DFT results

α-CsSb, temperature: 600, carriers: holes, doping: 19 by r2SCAN -> mobility of holes at 600 K by AMSET along the second-best axis 0.0 cm²/(V s), share of polar phonons in the pure crystal's scattering of holes at 600 K 95 %, rate at which polar phonons scatter holes in the pure crystal at 600 K 533.6 per ps, mobility with 10¹⁹ holes per cm³ at 600 K by AMSET 2 cm²/(V s), conductivity with 10¹⁹ holes per cm³ at 600 K by AMSET 4 S/cm, peak power factor with holes at 600 K by AMSET along the best axis 12.3 μW/(cm K²)